Simulation summary

AgBi3O2(PO4)2 (space group P1), holes by HSE06 + spin-orbit coupling -> thermoelectric power (TEP) at 900 K with doping of 1e+18 per cubic centimetre 759 μV/K, thermoelectric power (TEP) at 900 K with doping of 1e+19 per cubic centimetre 560 μV/K, thermoelectric power (TEP) at 900 K with doping of 1e+20 per cubic centimetre 362 μV/K, thermoelectric power (TEP) at 900 K with doping of 1e+21 per cubic centimetre 160 μV/K
monoclinic RbH₂PO₄ (space group P2₁/m), electron transport by r2SCAN + spin-orbit coupling -> thermoelectric power (TEP) at 900 K with doping of 1e+18 per cubic centimetre -546 μV/K, thermoelectric power (TEP) at 900 K with doping of 1e+19 per cubic centimetre -349 μV/K, thermoelectric power (TEP) at 900 K with doping of 1e+20 per cubic centimetre -165 μV/K
wurtzite-stannite Ag₂HgSnS₄, electron transport by HSE06 + spin-orbit coupling -> thermoelectric power (TEP) at 900 K with doping of 1e+18 per cubic centimetre -394 μV/K, thermoelectric power (TEP) at 900 K with doping of 1e+19 per cubic centimetre -207 μV/K, thermoelectric power (TEP) at 900 K with doping of 1e+20 per cubic centimetre -75 μV/K
ZnBeS₂ (space group Pmc2₁), valence-band holes by HSE06 + spin-orbit coupling -> thermoelectric power (TEP) at 900 K with doping of 1e+18 per cubic centimetre 660 μV/K, thermoelectric power (TEP) at 900 K with doping of 1e+19 per cubic centimetre 462 μV/K, thermoelectric power (TEP) at 900 K with doping of 1e+20 per cubic centimetre 274 μV/K, thermoelectric power (TEP) at 900 K with doping of 1e+21 per cubic centimetre 134 μV/K
Ag₂S (space group Cmcm), electron transport by r2SCAN + spin-orbit coupling -> thermoelectric power (TEP) at 900 K with doping of 1e+18 per cubic centimetre -559 μV/K, thermoelectric power (TEP) at 900 K with doping of 1e+19 per cubic centimetre -364 μV/K, thermoelectric power (TEP) at 900 K with doping of 1e+20 per cubic centimetre -194 μV/K, thermoelectric power (TEP) at 900 K with doping of 1e+21 per cubic centimetre -106 μV/K
MgZr(SO₄)₃ (space group R3c), electron transport by HSE06 + spin-orbit coupling -> thermoelectric power (TEP) at 900 K with doping of 1e+18 per cubic centimetre -783 μV/K, thermoelectric power (TEP) at 900 K with doping of 1e+19 per cubic centimetre -584 μV/K, thermoelectric power (TEP) at 900 K with doping of 1e+20 per cubic centimetre -385 μV/K, thermoelectric power (TEP) at 900 K with doping of 1e+21 per cubic centimetre -184 μV/K
CdInPSe (space group R3m), electron transport by r2SCAN + spin-orbit coupling -> thermoelectric power (TEP) at 900 K with doping of 1e+18 per cubic centimetre -332 μV/K, thermoelectric power (TEP) at 900 K with doping of 1e+19 per cubic centimetre -158 μV/K
Ag₂Mg₂TeO₆ (space group C2/m), valence-band holes by r2SCAN + spin-orbit coupling -> thermoelectric power (TEP) at 900 K with doping of 1e+18 per cubic centimetre 736 μV/K, thermoelectric power (TEP) at 900 K with doping of 1e+19 per cubic centimetre 538 μV/K, thermoelectric power (TEP) at 900 K with doping of 1e+20 per cubic centimetre 340 μV/K, thermoelectric power (TEP) at 900 K with doping of 1e+21 per cubic centimetre 152 μV/K